Calculated properties

Within r²SCAN with HSE06 band edges, interstitial Ar in zinc-blende GeSi (space group F-43m) (in the growth that favours it most) is found to have a formation energy with Fermi level in mid gap of 5.94 eV.
Interstitial Mn in α-GeTe (space group R3m) (in the growth that favours it most) was studied in r²SCAN+rVV10 with HSE06 band edges (remark: further charges may be stable), where its formation energy with Fermi level in mid gap equals 1.94 eV.
Within r²SCAN with HSE06 band edges, Si replacing Ga in ordered AgGaTe$_{0.5}$S$_{1.5}$ (space group No. 5) (at the chemical potential limit most favorable to the defect) is found to have a formation energy with Fermi level in mid gap of 0.54 eV.
Nb on Sn's site in 2H-SnS2 (space group P-3m1) (in the growth that favours it most) was studied in r²SCAN+rVV10 with HSE06 band edges, where its formation energy with Fermi level in mid gap equals 0.85 eV.
Dy replacing Sn in AlSnSbO$_{6}$ (space group No. 163) (at the chemical potential limit most favorable to the defect) was studied in r²SCAN with HSE06 band edges (remark: further charges may be stable), where its formation energy with Fermi level in mid gap equals 1.39 eV.
Within r²SCAN with HSE06 band edges, the H interstitial in LaY$_{3}$O$_{6}$ (space group No. 5) (at the chemical potential limit most favorable to the defect) (remark: further charges may be stable) is found to have a formation energy with Fermi level in mid gap of 0.63 eV.
Br replacing Se in bismuth(III) selenide (space group No. 12) (4i site, fractional coordinates 0.43, 0, 0.14, growth regime where this defect forms most readily) was studied in r²SCAN+rVV10 with HSE06 band edges, where its formation energy with Fermi level in mid gap equals 0.27 eV.
K replacing Ba in BaCaMgAsP (space group No. 36) (at the chemical potential limit most favorable to the defect) was studied in r²SCAN+rVV10 with HSE06 band edges, where its formation energy with Fermi level in mid gap equals 0.23 eV.
F replacing O in Li$_{2}$HPO$_{3}$·H$_{2}$O (space group No. 14) (Wyckoff 4e, x = 0.26, y = 0.14, z = 0.25, equilibrated with the competing phases the compound would decompose into) was studied in r²SCAN+rVV10 with HSE06 band edges, where its formation energy with Fermi level in mid gap equals 0.97 eV.
Interstitial Na in NaCa2IO6 (space group P21/c) (in equilibrium with the phases into which the crystal would decompose) was studied in r²SCAN with HSE06 band edges (remark: further charges may be stable), where its formation energy with Fermi level in mid gap equals 1.85 eV.
O vacancy in BaNbSbO6 (space group P-31c) (in the growth that favours it most) was studied in r²SCAN with HSE06 band edges (remark: further charges may be stable), where its formation energy with Fermi level in mid gap equals 0.36 eV.
The point defect F_O in benitoite-type BaSnSi3O9 (site 12l at 0.09 0.41 0.11, in the growth that favours it most) was studied in r²SCAN with HSE06 band edges, where its formation energy with Fermi level in mid gap equals 0.78 eV.